At the r²SCAN+rVV10 level, hafnium aluminum silicon oxide glass (Hf₀.₅₃Al₀.₂₇Si₀.₂O₁.₈₆₅) (remark: a learned potential made the glass) shows a vibrational entropy at 300 K of 2.08 k_B per atom and a zero-point energy of 80.7 meV/atom.
According to PBEsol+DMFT, MoAl (Fd3̄m) has an electronic heat capacity coefficient γ of 1.404 mJ/(mol K²).
At the r²SCAN level, W3CoB4 (Pmm2) shows an energy above hull of 85 meV/atom, a cohesive energy of 6.99 eV/atom, a states at Fermi level of 0.34 per eV per atom, an unenhanced Sommerfeld coefficient of 6.40 mJ/(mol K²), a density of 13.89 g/cm³ and a formation energy with spin-orbit coupling of -0.301 eV/atom.
According to r²SCAN, ZrTi2AgC (P4/mmm) has an energy above hull of 91 meV/atom, a cohesive energy of 5.52 eV/atom, a states at Fermi level of 0.53 per eV per atom, an unenhanced Sommerfeld coefficient of 6.25 mJ/(mol K²) and a density of 6.37 g/cm³.
At the r²SCAN level, Nd₂Ta₂O₇Cl₂ (C2/m) shows an isochoric heat capacity (50 K) of 44 J/(mol K), an isochoric heat capacity (100 K) of 125 J/(mol K), an isochoric heat capacity (200 K) of 218 J/(mol K), an isochoric heat capacity (298 K) of 261 J/(mol K), an isochoric heat capacity (600 K) of 304 J/(mol K) and an isochoric heat capacity (1000 K) of 317 J/(mol K).
At the r²SCAN level, BaSrRh₂In₄ (Amm2) shows an energy above hull of 5 meV/atom, a cohesive energy of 3.63 eV/atom, a states at Fermi level of 0.45 per eV per atom, an unenhanced Sommerfeld coefficient of 8.56 mJ/(mol K²) and a density of 7.36 g/cm³.
At the r²SCAN level, Sc8Fe2Al (C2/m) shows an energy above hull of 145 meV/atom, a cohesive energy of 4.11 eV/atom, a states at Fermi level of 0.64 per eV per atom, an unenhanced Sommerfeld coefficient of 16.7 mJ/(mol K²) and a density of 3.50 g/cm³.
According to PBEsol+DMFT, Ni₅Pb (R32) has an electronic heat capacity coefficient γ of 31.128 mJ/(mol K²).
At the PBEsol+DMFT level, PtCo₅ (P6̄2m) shows an electronic heat capacity coefficient γ of 90.66 mJ/(mol K²).
At the r²SCAN+rVV10 level, IGZO glass (Zn:In:Ga = 65:25:10) (remark: a learned potential made the glass) shows a vibrational entropy at 300 K of 2.75 k_B per atom and a zero-point energy of 59.2 meV/atom.
At the r²SCAN, harmonic level, SrGeO₃ (Pm3̄m) shows a ratio of the lowest phonon gap's upper edge to its lower (1 if there is no gap) by r2SCAN of 1.16, a zero-point energy by r2SCAN of 61.7 meV per atom, a vibrational entropy at 298 K by r2SCAN of 100.0 J/(mol K) and a frequency of the octahedra's tilt (negative if imaginary) by r2SCAN of 41 cm⁻¹.
At the r²SCAN level, Eu2ZnSi2O7 (P-421m) shows an energy above hull of 0.0 meV/atom, a cohesive energy of 5.89 eV/atom, a states at Fermi level of 0.05 per eV per atom, an unenhanced Sommerfeld coefficient of 1.4 mJ/(mol K²) and a density of 5.42 g/cm³.